Simulation summary

DFT-r2SCAN run on Au₂TlBi [Amm2, #38] finished: unit cell volume = 192.4 Å³, number of formula units Z = 2
r²SCAN+rVV10 run on Pt₄Pd₆LiCu [I4/mmm, #139] finished: cell volume = 341.1 Å³, number of formula units Z = 2
Stillinger-Weber (force field) run on CdZn₂SSe₂ [I4̄m2, #119] finished: volume of the conventional unit cell = 280.8 Å³, number of formula units Z = 2
DFT-r2SCAN run on LaMgAl₃C₂N₂ [C2/m, #12] finished: unit-cell volume (Z = 4) = 454.0 Å³, volume per atom = 12.61 Å³
DFT-HSE06 run on PbMgO₃ [R3c, #161] finished: unit-cell volume (hexagonal axes) = 358.5 Å³, number of atoms in the cell = 30
DFT-r2SCAN run on Zr₅Bi [Cmmm, #65] finished: volume of the unit cell = 279.8 Å³, number of atoms in the cell = 12
PET-OMat-S (machine-learned potential) run on Na₂ThAs₂ [P3̄m1, #164] finished: unit-cell volume = 133.9 Å³, number of formula units Z = 1, volume per atom = 26.78 Å³
rev-vdW-DF2 run on MnCl3 [R-3] finished: unit cell volume (hexagonal axes, 24 atoms) = 538.9 Å³
r²SCAN+rVV10 run on Cu₅Sn₂Te₇ [C2, #5] finished: volume of the unit cell = 772.0 Å³, number of formula units Z = 2
DFT-r2SCAN run on Cu₂Sb (dicopper antimonide) [P4/nmm, #129] finished: unit-cell volume = 96.90 Å³, number of atoms in the cell = 6
DFT-r2SCAN run on Mo₂N (dimolybdenum nitride) [Fd3̄m, #227] finished: volume of the conventional unit cell = 575.0 Å³, number of atoms in the cell = 48, volume per atom = 11.98 Å³
DFT-r2SCAN run on EuI2 [Pnma] finished: unit cell volume (Z = 4) = 508.0 Å³, volume per atom = 42.33 Å³
optB88-vdW run on LaGa₂Si₂ [P3̄m1, #164] finished: conventional cell volume (Z = 1) = 110.7 Å³
DFT-PBE run on LiCuCl₂ [I4̄2d, #122] finished: cell volume V (16 atoms) = 326.7 Å³
r²SCAN+SOC run on Sr₂AsI [R3̄m, #166] finished: cell volume V (hexagonal axes, 12 atoms) = 434.2 Å³
EAM (force field) run on L21 TiCu₂Al finished: conventional cell volume = 232.1 Å³, number of formula units Z = 4